DFT results

Mn3Ni (Fm-3m)
functional: r2SCAN
average volume of manganese atoms by Bader partitioning: 12.8 Å3
average volume of nickel atoms by Bader partitioning: 14.8 Å3

NiRh4Pt3 (I4/mmm)
functional: r2SCAN
worst-axis ρ0λ: 6.44 ×10⁻¹⁶ Ω m²
spin polarization of the current: -27 %

LaPdPt₂Si₂ (No. 164)
functional: r2SCAN
La 5d contribution to N(EF) in states per eV per La atom: 0.54
La 4f contribution to N(EF) in states per eV per La atom: 0.050
Pd 4d contribution to N(EF) in states per eV per Pd atom: 0.28
Pt 5d contribution to N(EF) in states per eV per Pt atom: 0.28
Si 3p contribution to N(EF) in states per eV per Si atom: 0.28

Ru₂Pt₃ (No. 166), +0.8% biaxial strain in the (0001) plane
functional: HSE06
DOS within ~0.2 eV of EF: 0.810 states/eV per atom
strain energy: 3.405 meV atom⁻¹
half-trace of the in-plane stress tensor (compression negative): 4.627 GPa

hexagonal indium manganite (No. 185)
functional: r2SCAN+U and HSE06
static dielectric constant κ: 16.0

Fe2GaSi (Pm-3m)
functional: r2SCAN
zz component of the Fe electric-field-gradient tensor in its principal axis system: 0.16 ×10²¹ V/m²
(Vxx − Vyy)/Vzz at the Fe site: 0.00

YRhPt (No. 74)
functional: LDA
DOS within ~0.2 eV of EF: 0.832 states/eV per atom

LiEuAsS3 (P21/c)
functional: r2SCAN+U
⟨μ_spin(Eu)⟩ including induced moments: 6.98 Bohr magnetons